| Crystal | Space group | Case | Method | Remark | Result | experiment |
|---|---|---|---|---|---|---|
| KI | Pm-3m | - | DFT (r2SCAN) | - | calculated electronic band gap 4.03 eV | KI (Fm-3m): band gap = 6.32 eV (from Wannier series limit, n=1 and 2 lines, optical exciton series) |
| rhombohedral boron monoselenide (BSe) | #160 | - | r2SCAN+D4 | - | net spin moment 0.00 μ_B/atom | - |
| tetragonal MgPdCd | #129 | wavelength: 800, thickness: 10 | PBEsol, from the optical spectrum | - | plasma frequency of the Drude term 6.32 eV | - |
| Ti2CS MAX phase | - | - | DFT (LDA) | - | DOS within ~0.2 eV of EF 0.242 states/eV per atom | - |
| hexagonal Ta2WCN2 | #187 | - | DFT (PBEsol) | - | softest optical mode frequency at q = 0 (negative if unstable) 120.7 cm-1; basal-plane ρe-ph at 300 K 37.36 μΩ-cm; e-ph resistivity at 300 K (I ∥ c) 395.1 μΩ-cm; λep 0.300; mean free path of electrons at 300 K 6.292 nm | - |
| NaZnPSe4 | I-4 | - | hybrid DFT (HSE06) | - | calculated electronic band gap 2.95 eV | - |
| Al2O3 | R3m | +1.6% uniaxial strain along [0001] | DFT (PBE) | - | ε(0) 17.0 | unstrained Al2O3 (phase not stated): static permittivity = 10 (ceramic, 298 K) |
| tetragonal UPdSb2 | #129 | - | DFT (r2SCAN) | - | maximum magnetic moment on an individual atom 2.47 μ_B; μ_0M_s 0.00 T; magnitude of the spin polarization at the Fermi level 0.0 %; E(lowest non-FM order) − E(FM) -49 meV per magnetic atom | - |
| hexagonal cadmium(II) sulfide (CdS) | #186 | keeping the CdSe lattice | DFT (LDA) | - | harmonic average of the effective mass of holes over crystal directions 0.258 mₑ | unstrained CdS (P63mc): hole mass = 0.8 m_e (300 K) |
| rock-salt BaTe | Fm-3m | at 1 GPa | SCAN | - | calculated electronic band gap 1.92 eV | - |
| monoclinic BeHF | #12 | - | r2SCAN+rVV10 | - | mass density 1.39 g/cc; energy above the lowest-energy combination of other phases 63 meV per atom; cohesive energy 4.10 eV atom⁻¹ | - |
| SrCr(BO3)2 | R-3 | - | r2SCAN+rVV10 | the magnetic order is undecided | net spin moment 0.20 μ_B/atom | - |